Computed values

r2SCAN+rVV10 predicts that Al2Sn2O5 (P21) has a unit cell volume of 923.0 Å³ and a number of formula units Z of 8.
r2SCAN+D3(BJ) gives CaI6Sr2 (C2/m, no. 12) a unit cell volume of 797.0 Å³, a number of atoms in the cell of 18 and a volume per atom of 44.28 Å³.
PBE predicts that ScRh4Al4Si4 (I4/mmm) has a volume of the unit cell (Z = 2) of 384.0 Å³.
SevenNet-l3i5 (machine-learned potential) gives NbO6PbSr2 (Fm-3m, no. 225) a cell volume V of 631.8 Å³, a number of formula units Z of 4 and a volume per atom of 15.80 Å³.
r²SCAN predicts that dizirconium silicide (P-62m, no. 189) has a unit cell volume (Z = 3) of 178.5 Å³.
MACE-MPA-0 (machine-learned potential) predicts that fcc molybdenum has a conventional cell volume (4 atoms) of 65.27 Å³.
r2SCAN+rVV10 predicts that MoO7Si2 (P21, no. 4) has a unit cell volume (Z = 4) of 506.0 Å³.
SevenNet-l3i5 (machine-learned potential) gives double perovskite La2LiO6Ru (remark: not the ground state) a volume of the conventional unit cell of 254.7 Å³ and a number of atoms in the cell of 20.
PBE predicts that TiWC (P3m1) has a volume of the conventional unit cell (3 atoms) of 37.68 Å³ and a volume per atom of 12.56 Å³.
LDA predicts that face-centered cubic metallic rhodium has a unit cell volume of 53.03 Å³ and a number of atoms in the cell of 4.
PBEsol predicts that InAl3P3Bi (P3m1) has a volume of the conventional unit cell (8 atoms) of 193.0 Å³ and a volume per atom of 24.13 Å³.
r2SCAN+U predicts that CrLiO6Te2 (P3, no. 143) has a unit cell volume (30 atoms) of 406.8 Å³.